AuSn3As (C2/m) by r²SCAN+rVV10 => energy width ΔE of the hyperbolic window 0.00 eV, average interband ε₂ between 800 and 2500 nm 34
La15GdO24(110) surface (C2), terminated by LaO2 over O, from the bulk band edges by HSE06 => conduction band minimum below the vacuum level 0.04 eV
SrZnPF (P4/nmm), La on Sr's site, in the growth that favours it most by r²SCAN with HSE06 band edges (remark: further charges may be stable) => defect formation energy at the valence band maximum (q = +1) -0.99 eV, defect formation energy at the valence band maximum (q = 0) 0.70 eV
TiNb2 (C2/m) by r2SCAN => energy width ΔE of the hyperbolic window 0.00 eV, average interband ε₂ between 800 and 2500 nm 66
SrInN(100) surface (P4/nmm), slab thickness = 3.8 Å by r2SCAN => conduction band minimum below the vacuum level 1.91 eV
LiCeBrCl4 (C2/m) by r²SCAN+rVV10 => energy above the convex hull 92 meV per atom, cohesive energy 3.91 eV/atom, D_calc 3.28 g/cm3
W2Co3Ni3 (R32), +0.75% equibiaxial strain in (0001) by r2SCAN => computed band gap Eg 0.00 eV
Cs2Y2UTe6 (C2/m) by r²SCAN+rVV10 => energy above the convex hull 25 meV per atom, cohesive energy 4.32 eV/atom, D_calc 5.23 g/cm3, ΔHf (incl. SOC) -1.475 eV/atom
NbPt12In3 (P4/mmm) by r2SCAN => ΔEf -0.54 eV/atom
K3CeU3S8 (R-3m) by r²SCAN+rVV10 => density of states at the Fermi energy including spin-orbit interaction 0.33 per eV per atom
BaBAsS4 (Pnma), 600 K by r²SCAN+rVV10 => frequency at 50% cumulative lattice thermal conductivity 37 cm^-1, frequency at 90% cumulative lattice thermal conductivity 115 cm^-1
CrRh2S4 (P4122) by r2SCAN => computed band gap Eg 0.00 eV
chalcopyrite LiGaTe2 (I-42d) by r²SCANh => computed band gap Eg 2.60 eV [experiment: band gap = 2.31 eV (chalcopyrite)]
IrInH6 (C2) by r²SCAN+rVV10 => in-plane electron effective mass 0.73 mₑ, electron DOS effective mass 1.4 mₑ, effective density of states in the conduction band at 300 K 4.4e+19 per cm³, energy offset of the second conduction band from the first 0.86 eV, hole eff. mass 0.57 mₑ, mh* (∥ layers) 0.43 mₑ
Mg2NiSn2 (C2/m) by r2SCAN => ε″ (interband, 0.5 eV) 42, ε″ (interband, 0.75 eV) 40, ε″ (interband, 1 eV) 24, ε″ (interband, 1.25 eV) 18, ε″ (interband, 1.5 eV) 18, ε″ (interband, 2 eV) 20
ThFeH6 (R-3m) by r2SCAN => electron DOS effective mass 3.9 mₑ, effective density of states in the conduction band at 300 K 1.9e+20 per cm³, energy offset of the second conduction band from the first 0.90 eV, hole eff. mass 5.1 mₑ, valence band DOS mass 18 mₑ, effective density of states in the valence band at 300 K 1.9e+21 per cm³
CuInTe2 (Pmn21) by r²SCAN+rVV10 => Cu-projected ⟨ωph⟩ 123 cm^-1, In-projected ⟨ωph⟩ 111 cm^-1, Te-projected ⟨ωph⟩ 112 cm^-1
kyawthuite (BiSbO4) (C2/c), at 600 K by r2SCAN => cubic anharmonic force as a percentage of the harmonic force at classical thermal displacements 19, percent 4-phonon contribution to τ⁻¹ of heat-carrying phonons 11, wave-like tunneling share of κL in percent 18
Ba4PdSn (C2/c) by r2SCAN => ρλ figure of merit along the worst transport axis 84.4 ×10⁻¹⁶ Ω m², spin polarisation of the current -19 %
MnIr2 (Pnma) by r2SCAN => C44 88.2 GPa, C55 147 GPa, C66 113 GPa
Sc6C2O2N (C2/m) by r2SCAN => shear modulus 111 GPa, modulus of elasticity in tension 267 GPa
Ca4MgSe5 (I4/m) by G0W0@r²SCAN (with r²SCAN's spin-orbit coupling added) => computed G0W0+SOC direct band gap 4.30 eV, computed minimum direct gap minus fundamental gap from G0W0 with spin-orbit coupling 0.26 eV
ordered Cs2Te0.5Se0.5 (P4/mmm) by r²SCAN+rVV10 => Cs-projected ⟨ωph⟩ 52 cm^-1, Te-projected ⟨ωph⟩ 68 cm^-1, Se-projected ⟨ωph⟩ 83 cm^-1
ZrS2 (P63mc), Li_i, growth conditions giving the lowest defect formation energy by r²SCAN+rVV10 with HSE06 band edges => defect formation energy at the valence band maximum (q = +1) -1.57 eV, defect formation energy at the valence band maximum (q = 0) 0.20 eV
CdZn3Te3S (Amm2) by PBEsol => harmonic average of the effective mass of holes over crystal directions 0.194 mₑ, GH 22.24 GPa, Young's modulus (Voigt–Reuss–Hill average) 58.46 GPa, maximum zone-centre phonon frequency ω_max of the modelled cell 271.8 cm^-1, ΔE_mix vs. Amm2 CdZn3S4 and Amm2 CdZn3Te4 15.97 meV per atom, Hill-averaged Poisson ratio 0.315
SrCa2P2 (P-3m1), 600 K by r²SCAN+rVV10 => frequency at 50% cumulative lattice thermal conductivity 57 cm^-1, frequency at 90% cumulative lattice thermal conductivity 182 cm^-1
film of cubic titanium nitride (100) on orthorhombic Te2SO7(010) by r²SCAN+rVV10 => shortest nearest-neighbor distance across the interface 1.99 Å, interfacial dipole -3.84 eV
Y3CuSiS7 (P63), at 300 K by r2SCAN => phonon thermal conductivity in the a direction inside one 100 nm grain 1.4 W/m·K, lattice contribution to the thermal conductivity along b within one grain of size 100 nm 1.4 W/m·K, intragranular κ_lat along the c axis (grain size 100 nm) 2.0 W/m·K
FeScF5 (P21/c) by r²SCAN+U => electron effective mass me* at 7° from a 31 mₑ
ZrCrSi(101) surface (Pnma), terminated by ZrSi over Zr by r2SCAN => isotropic part of the surface stress tensor (positive for tension) 0.5 N/m
Na2BaSrAs2 (P-4m2) by PBEsol (remark: doubtful) => average high-frequency dielectric constant 6.797, orientationally averaged refractive index in the long-wavelength limit 2.607
RhF3 (R-3c), S on F's site by r²SCAN with HSE06 band edges => number of unpaired electrons (q = +1) 0.00, number of unpaired electrons (q = 0) 1